Rb2NaRhF6 in Fm-3m, holes
functional: r2SCAN with spin–orbit coupling
remark: The holes are so heavy that they may hop rather than move in bands, which the calculation assumes
Seebeck coefficient at 600 K (doping 1e+18 per cm³): 835 μV/K
Seebeck coefficient at 600 K (doping 1e+19 per cm³): 636 μV/K
Seebeck coefficient at 600 K (doping 1e+20 per cm³): 438 μV/K
Seebeck coefficient at 600 K (doping 1e+21 per cm³): 236 μV/K

TlMo3Te3 in P6_3/m, no. 176, p-type carriers
functional: HSE06 with spin–orbit coupling
Seebeck coefficient at 600 K (doping 1e+18 per cm³): 8 μV/K
Seebeck coefficient at 600 K (doping 1e+19 per cm³): 8 μV/K
Seebeck coefficient at 600 K (doping 1e+20 per cm³): 5 μV/K
Seebeck coefficient at 600 K (doping 1e+21 per cm³): -22 μV/K

K2(OH)Br in P21/m, electrons
functional: HSE06 with spin–orbit coupling
Seebeck coefficient at 600 K (doping 1e+18 per cm³): -473 μV/K
Seebeck coefficient at 600 K (doping 1e+19 per cm³): -278 μV/K
Seebeck coefficient at 600 K (doping 1e+20 per cm³): -110 μV/K

BiAlTeO6 in P-31c, no. 163, p-type carriers
functional: r2SCAN with spin–orbit coupling
Seebeck coefficient at 600 K (doping 1e+18 per cm³): 606 μV/K
Seebeck coefficient at 600 K (doping 1e+19 per cm³): 409 μV/K
Seebeck coefficient at 600 K (doping 1e+20 per cm³): 224 μV/K
Seebeck coefficient at 600 K (doping 1e+21 per cm³): 107 μV/K